Computed values

CsKPaF6 in P-31c | r2SCAN | nearest neighbours (Pa–F) 2.20 Å | nearest neighbours (K–F) 2.66 Å | nearest neighbours (Cs–F) 3.04 Å